DFT results

Crystal, Space group, Theory, Result
URh5Al2, I4/mmm, GGA-PBEsol, conventional cell volume (16 atoms) 230.5 Å³
Ta3PtS4Te4, R3m, MACE-MPA-0 (machine-learned potential), "conventional cell volume (hexagonal axes, 36 atoms) 872.8 Å³; volume per atom 24.24 Å³"
NbNiSi, F-43m, GGA-PBEsol, conventional cell volume (Z = 4) 178.1 Å³
NbMoNiAl, F-43m, SOGGA11, conventional cell volume 240.4 Å³; number of atoms in the cell 16